DFT results

* nickel gold selenide (Ni4AuSe8) (#216): DFT-r2SCAN E above hull 45 meV/atom, cohesive energy 3.51 eV/atom, density of states at the Fermi level 0.63 per eV per atom, Sommerfeld constant without mass enhancement 19.2 mJ/(mol K²), ρ_calc 6.76 g/cc, SOC-corrected formation energy -0.264 eV/atom
* Cr3GeN (#115): DFT-r2SCAN E above hull 54 meV/atom, cohesive energy 4.12 eV/atom, density of states at the Fermi level 0.66 per eV per atom, Sommerfeld constant without mass enhancement 7.80 mJ/(mol K²), ρ_calc 6.35 g/cc
* Cu3Ag intermetallic (#65): DFT-r2SCAN E above hull 95 meV/atom, cohesive energy 3.54 eV/atom, density of states at the Fermi level 0.28 per eV per atom, Sommerfeld constant without mass enhancement 2.60 mJ/(mol K²), ρ_calc 9.57 g/cc
* TaNb5Rh2 intermetallic (#115): DFT-r2SCAN E above hull 0.0 meV/atom, cohesive energy 6.70 eV/atom, density of states at the Fermi level 0.51 per eV per atom, Sommerfeld constant without mass enhancement 9.68 mJ/(mol K²), ρ_calc 10.37 g/cc, SOC-corrected formation energy -0.327 eV/atom
* titanium copper germanide (Ti2CuGe2) (#12): DFT-r2SCAN E above hull 70 meV/atom, cohesive energy 4.69 eV/atom, density of states at the Fermi level 0.54 per eV per atom, Sommerfeld constant without mass enhancement 6.40 mJ/(mol K²), ρ_calc 6.69 g/cc
* thulium cobalt phosphide (Tm2Co12P7) (#174): DFT-r2SCAN E above hull 1 meV/atom, density of states at the Fermi level 0.38 per eV per atom, Sommerfeld constant without mass enhancement 18.9 mJ/(mol K²), ρ_calc 8.58 g/cc, net moment of the non-4f electrons 6.46 μB per formula unit
* MgPd6Cu5 intermetallic (#71): DFT-r2SCAN E above hull 0.0 meV/atom, cohesive energy 4.07 eV/atom, density of states at the Fermi level 0.25 per eV per atom, Sommerfeld constant without mass enhancement 7.0 mJ/(mol K²), ρ_calc 10.03 g/cc
* zirconium manganese germanide (Zr2Mn3Ge) (#194): DFT-r2SCAN E above hull 63 meV/atom, cohesive energy 4.54 eV/atom, density of states at the Fermi level 0.55 per eV per atom, Sommerfeld constant without mass enhancement 7.86 mJ/(mol K²), ρ_calc 6.92 g/cc
* SrPt2As2 (P21/c): DFT-r2SCAN E above hull 65 meV/atom, cohesive energy 4.63 eV/atom, density of states at the Fermi level 0.56 per eV per atom, Sommerfeld constant without mass enhancement 6.55 mJ/(mol K²), ρ_calc 10.41 g/cc, SOC-corrected formation energy -0.833 eV/atom
* KGeF6 (#166): DFT-r2SCAN E above hull 91 meV/atom, cohesive energy 3.67 eV/atom, density of states at the Fermi level 0.60 per eV per atom, Sommerfeld constant without mass enhancement 11.36 mJ/(mol K²), ρ_calc 3.35 g/cc
* rhenium nitride (Re2N) (#194): DFT-r2SCAN E above hull 41 meV/atom, cohesive energy 6.68 eV/atom, density of states at the Fermi level 0.33 per eV per atom, Sommerfeld constant without mass enhancement 2.37 mJ/(mol K²), ρ_calc 18.74 g/cc, SOC-corrected formation energy -0.005 eV/atom [observed: Re2N (phase not stated): formation enthalpy 4.1 kJ/mol (298 K)]
* VNi2Pt intermetallic (#119): DFT-r2SCAN E above hull 0.0 meV/atom, cohesive energy 5.29 eV/atom, density of states at the Fermi level 0.71 per eV per atom, Sommerfeld constant without mass enhancement 6.72 mJ/(mol K²), ρ_calc 12.36 g/cc, SOC-corrected formation energy -0.381 eV/atom
* LaYRh2Ge4 (Immm): DFT-r2SCAN E above hull 0.0 meV/atom, cohesive energy 5.23 eV/atom, density of states at the Fermi level 0.32 per eV per atom, Sommerfeld constant without mass enhancement 6.00 mJ/(mol K²), ρ_calc 7.68 g/cc
* CaLa6Rh4 intermetallic (#1): DFT-r2SCAN E above hull 57 meV/atom, cohesive energy 4.89 eV/atom, density of states at the Fermi level 0.66 per eV per atom, Sommerfeld constant without mass enhancement 17.2 mJ/(mol K²), ρ_calc 6.85 g/cc
* Y2IrGa6 intermetallic (#12): DFT-r2SCAN E above hull 103 meV/atom, cohesive energy 4.23 eV/atom, density of states at the Fermi level 0.41 per eV per atom, Sommerfeld constant without mass enhancement 8.64 mJ/(mol K²), ρ_calc 7.92 g/cc, SOC-corrected formation energy -0.628 eV/atom
* La3Pd4Cu4 intermetallic (#71): DFT-r2SCAN E above hull 93 meV/atom, cohesive energy 4.46 eV/atom, density of states at the Fermi level 0.43 per eV per atom, Sommerfeld constant without mass enhancement 11.1 mJ/(mol K²), ρ_calc 8.45 g/cc